Calculated properties

With r2SCAN meta-GGA, we obtain for Ag4TeSe5 in I4/m a unit-cell volume of 437.6 Å³, a number of atoms in the cell of 20 and a volume per atom of 21.88 Å³.
Calculations on In4Sn3Ta3S20 in P1 with r2SCAN meta-GGA yield a unit-cell volume of 724.5 Å³ and a number of atoms in the cell of 30.
With GGA-PBE, we obtain for SnCSi10 in Pm a unit-cell volume (Z = 1) of 232.9 Å³ and a volume per atom of 19.41 Å³.
Calculations on Nb2VCu2 in Fmmm with PET-OMAD-S (machine-learned potential) yield a unit-cell volume (Z = 4) of 285.9 Å³ and a volume per atom of 14.29 Å³.
With PBE+D3(BJ), we obtain for Se in C2/m a unit-cell volume of 131.7 Å³ and a number of atoms in the cell of 6.
With GGA-PBEsol, we obtain for ZrV in P4/nmm a unit-cell volume (Z = 2) of 70.01 Å³.
Calculations on AuSn2Bi in P21/m with PET-OMat-S (machine-learned potential) yield a unit-cell volume (8 atoms) of 210.2 Å³.
With r2SCAN meta-GGA, we obtain for CoNi4Be8 in I-42m a unit-cell volume (Z = 4) of 464.9 Å³.
Calculations on Sc3AlGaN5 in Cmcm with r2SCAN meta-GGA yield a unit-cell volume of 420.1 Å³, a number of formula units Z of 4 and a volume per atom of 10.50 Å³.
With r2SCAN meta-GGA, we obtain for NbV5Mo6 in Immm a unit-cell volume of 352.6 Å³ and a number of formula units Z of 2.
With EAM (force field), we obtain for Cu7Ni5Al4 in P-43m a unit-cell volume (Z = 1) of 207.0 Å³ and a volume per atom of 12.94 Å³.
Calculations on GeSnSi4N8 in P1 with GGA-PBEsol yield a unit-cell volume of 150.1 Å³, a number of formula units Z of 1 and a volume per atom of 10.72 Å³.
Calculations on In2AlN3 in P3m1 with rSCAN yield a unit-cell volume of 165.6 Å³, a number of atoms in the cell of 12 and a volume per atom of 13.80 Å³.
With r2SCAN meta-GGA, we obtain for Ni3CuAl4 in P4/mmm a unit-cell volume of 96.08 Å³, a number of formula units Z of 1 and a volume per atom of 12.01 Å³.
With r²SCAN+rVV10, we obtain for LaGeNbSe5 in P-1 a unit-cell volume (Z = 8) of 1654 Å³.
Calculations on MgFeO2 in Pmmn with r²SCAN+U yield a unit-cell volume (Z = 2) of 78.08 Å³.